We ran spin-polarised G₀W₀@HSE06 on CuCdO2 (Cmme) (start: HSE06) and found that its HSE06+G0W0 offset of the lowest empty d level above the conduction band minimum is 1.32 eV.
We ran OFR2 on InLuMg2Y2 (P-3m1) (under biaxial strain of -1.5% in the (0001) plane) and found that its density of states N(E) averaged over approximately EF ± 0.2 eV is 0.774 states/eV per atom, its elastic strain energy is 5.338 meV/atom and its average of the two in-plane principal stresses (tension taken as positive) is -2.349 GPa.
When Ge2SiP4 (I-4) is calculated with r²SCAN+rVV10, the crystallographic density Dx is 3.56 g/cm3, the formation energy with respect to competing phases is 50 meV/atom and the cohesive energy of the solid is 3.91 eV atom⁻¹.
When C10H8CdCl2I2N2 (P2_1/c) is calculated with r²SCAN+rVV10, the energy separation between the two highest valence bands is 0.00 eV.
We ran r2SCAN on Pd4W (R-3m) and found that its shear elastic modulus is 30.3 GPa, its elastic modulus (E) is 86.7 GPa, its lateral contraction ratio ν is 0.43, its crystallographic density Dx is 13.5 g/cm3, its hydrostatic bulk modulus is 209 GPa and its universal elastic anisotropy index is 40.
We ran HSE06 on the Sn_In-V_O complex in bixbyite In2O3 and found that its magnetic moment (q = +3) is 0 Bohr magnetons and its magnetic moment (q = +1) is 0 Bohr magnetons.
When the N_O defect in tetragonal MgO6Sr2W (Wyck. 4e, frac. coords [0, 0, 0.26]) is calculated with r²SCAN with HSE06 band edges (remark: further charges may be stable), the zero-phonon line energy E_ZPL for capture of an electron by the defect with charge 0 is 2.82 eV, the Franck–Condon relaxation energy on electron trapping by the 0 charge state is 1.45 eV, the mean phonon energy ħω for electron capture at q = 0 is 55 meV, the S (Huang–Rhys, lower bound) for e⁻ capture at q = 0 is 26.5, the configuration-coordinate crossing-point barrier for electron capture by the 0 charge state is 0.32 eV and the peak emission energy Eem for electron capture at charge 0 (if radiative) is 1.37 eV.
When AgIr2Zn3 (Cmmm) is calculated with r2SCAN, the lowest optical phonon frequency at Γ (imaginary shown as negative) is 56.17 1/cm.
When AlAsSZn (R3m) is calculated with PET-OMAD-S (machine-learned potential), the cell volume per atom is 21.1 Å3/atom.
We ran r²SCAN+U on hexagonal FeInO3 (P6_3/mmc) and found that its shear elastic modulus is 74.6 GPa, its elastic modulus (E) is 198 GPa, its lateral contraction ratio ν is 0.32, its crystallographic density Dx is 6.14 g/cm3, its hydrostatic bulk modulus is 187 GPa and its universal elastic anisotropy index is 0.16.
When electrons in Ba3Ti2O7 (I4/mmm) is calculated with r²SCAN with spin–orbit coupling, the Seebeck coefficient at 600 K and a carrier concentration of 1e+18 cm⁻³ is -614 μV K⁻¹, the Seebeck coefficient at 600 K and a carrier concentration of 1e+19 cm⁻³ is -416 μV K⁻¹, the Seebeck coefficient at 600 K and a carrier concentration of 1e+20 cm⁻³ is -221 μV K⁻¹ and the Seebeck coefficient at 600 K and a carrier concentration of 1e+21 cm⁻³ is -55 μV K⁻¹.
When cubic zirconia(110) with a cubic strontium zirconate (110) overlayer is calculated with r²SCAN+rVV10 with HSE06 band edges, the Ev(SrZrO3) - Ev(ZrO2) is -0.30 eV and the Ec(SrZrO3) - Ec(ZrO2) is -0.44 eV.